First-principles data

HSE gives As on Si's site in amorphous Si2N2O (mean over sites) (remark: this method missed its lab check in oxides; a learned potential made the glass; only 2 of 6 sites gave a value) a vertical level above valence band (charge -1 to 0) of 0.86 eV and a vertical level below conduction band (charge -1 to 0) of 3.84 eV.

HSE gives Gd on Al's site in amorphous AlN (mean over sites) (remark: this method missed its lab check in oxides; a learned potential made the glass; only 1 of 6 sites gave a value) a vertical level above valence band (charge -1 to 0) of 2.18 eV and a vertical level below conduction band (charge -1 to 0) of 1.42 eV.

HSE gives a substitutional iodine impurity at the oxygen site in non-crystalline Al–Hf–O (25 at.% Al, 12.5 at.% Hf and 62.5 at.% O) (site-averaged) (remark: this method missed its lab check; a learned potential made the glass) a vertical level above valence band (charge -1 to 0) of 3.37 eV and a vertical level below conduction band (charge -1 to 0) of 2.41 eV.

HSE gives a substitutional iridium impurity at the aluminum site in non-crystalline Al–O (40 at.% Al and 60 at.% O) (site-averaged) (remark: this method missed its lab check; a learned potential made the glass) a vertical level above valence band (charge -1 to 0) of 1.97 eV, a vertical level below conduction band (charge -1 to 0) of 3.49 eV, a vertical level above valence band (charge -2 to -1) of 2.48 eV and a vertical level below conduction band (charge -2 to -1) of 2.99 eV.

HSE predicts that a substitutional europium impurity at the tantalum site in non-crystalline Ta–O (28.6 at.% Ta and 71.4 at.% O) (site-averaged) (remark: this method missed its lab check; a learned potential made the glass; only 2 of 6 sites gave a value) has a vertical level above valence band (charge -2 to -1) of 0.21 eV and a vertical level below conduction band (charge -2 to -1) of 4.76 eV.

HSE gives the copper interstitial in non-crystalline Si–O (33.3 at.% Si and 66.7 at.% O) (site-averaged) (remark: this method missed its lab check; a learned potential made the glass; HSE06 spreads holes too much in silica) a vertical level above valence band (charge +2 to +1) of 2.19 eV, a vertical level below conduction band (charge +2 to +1) of 5.30 eV, a vertical level above valence band (charge +1 to 0) of 6.97 eV, a vertical level below conduction band (charge +1 to 0) of 0.53 eV, a vertical level above valence band (charge 0 to +1) of 3.33 eV and a vertical level below conduction band (charge 0 to +1) of 4.17 eV.

HSE predicts that the chlorine interstitial in non-crystalline Zr–Al–O (18.2 at.% Zr, 18.2 at.% Al and 63.6 at.% O) (site-averaged) (remark: this method missed its lab check; a learned potential made the glass; only 2 of 6 sites gave a value) has a vertical level above valence band (charge +1 to 0) of 4.74 eV and a vertical level below conduction band (charge +1 to 0) of 0.28 eV.

HSE gives the nickel interstitial in non-crystalline In–Ga–Zn–O (14.3 at.% In, 14.3 at.% Ga, 14.3 at.% Zn and 57.1 at.% O) (site-averaged) (remark: this method missed its lab check; a learned potential made the glass) a vertical level above valence band (charge +3 to +2) of 1.97 eV, a vertical level below conduction band (charge +3 to +2) of 0.72 eV, a vertical level above valence band (charge +1 to +2) of 1.20 eV and a vertical level below conduction band (charge +1 to +2) of 1.51 eV.

HSE gives a substitutional gold impurity at the lanthanum site in non-crystalline La–O (40 at.% La and 60 at.% O) (site-averaged) (remark: this method missed its lab check; a learned potential made the glass; only 2 of 5 sites gave a value) a vertical level above valence band (charge -2 to -1) of 0.42 eV and a vertical level below conduction band (charge -2 to -1) of 4.26 eV.

HSE predicts that Ce on Si's site in amorphous Si3N4 (mean over sites) (remark: this method missed its lab check in oxides; a learned potential made the glass; only 1 of 6 sites gave a value) has a vertical level above valence band (charge 0 to +1) of 0.08 eV and a vertical level below conduction band (charge 0 to +1) of 4.35 eV.

HSE gives a nitrogen interstitial in non-crystalline Al–N–O (42.9 at.% Al, 14.3 at.% N and 42.9 at.% O) (site-averaged) (remark: this method missed its lab check in oxides; a learned potential made the glass; often inside a band) a vertical level above valence band (charge -2 to -3) of 4.57 eV and a vertical level below conduction band (charge -2 to -3) of 0.00 eV.

HSE gives holes trapped by the film itself in non-crystalline Ge–As–Se (20 at.% Ge, 30 at.% As and 50 at.% Se) (site-averaged) (remark: this method missed its lab check; a learned potential made the glass; only 3 of 6 sites gave a value) a vertical level above valence band (charge +2 to +1) of 0.93 eV and a vertical level below conduction band (charge +2 to +1) of 0.73 eV.

HSE gives a substitutional aluminum impurity at the niobium site in non-crystalline Nb–O (28.6 at.% Nb and 71.4 at.% O) (site-averaged) (remark: this method missed its lab check; a learned potential made the glass) a vertical level above valence band (charge -1 to -2) of 3.19 eV and a vertical level below conduction band (charge -1 to -2) of 1.12 eV.

HSE gives a substitutional lead impurity at the zirconium site in non-crystalline Zr–O (33.3 at.% Zr and 66.7 at.% O) (site-averaged) (remark: this method missed its lab check; a learned potential made the glass) a vertical level above valence band (charge -2 to -1) of 1.28 eV and a vertical level below conduction band (charge -2 to -1) of 3.93 eV.

HSE predicts that a substitutional nickel impurity at the silicon site in non-crystalline La–Si–O (18.2 at.% La, 18.2 at.% Si and 63.6 at.% O) (site-averaged) (remark: this method missed its lab check; a learned potential made the glass; often inside a band) has a vertical level above valence band (charge -2 to -3) of 6.11 eV and a vertical level below conduction band (charge -2 to -3) of -0.29 eV.

HSE predicts that a substitutional calcium impurity at the hafnium site in non-crystalline Hf–Si–O (16.7 at.% Hf, 16.7 at.% Si and 66.7 at.% O) (site-averaged) (remark: this method missed its lab check; a learned potential made the glass; only 3 of 6 sites gave a value) has a vertical level above valence band (charge -2 to -1) of 0.53 eV and a vertical level below conduction band (charge -2 to -1) of 5.41 eV.